We ran SevenNet-0 (machine-learned potential) on Au2O3F (space group No. 166) and found that its volume of the unit cell (hexagonal axes, 36 atoms) is 556.8 Å³.
When YPtIn (space group No. 189) is calculated with r²SCAN, the cell volume is 195.1 Å³ and the number of atoms in the cell is 9.
We ran LAK on KGaSe2 (space group I-42d) and found that its unit cell volume (16 atoms) is 475.4 Å³ and its volume per atom is 29.71 Å³.
When Ga4Te2SeS (space group No. 156) is calculated with PBE+D3(BJ), the cell volume is 211.6 Å³, the number of atoms in the cell is 8 and the volume per atom is 26.45 Å³.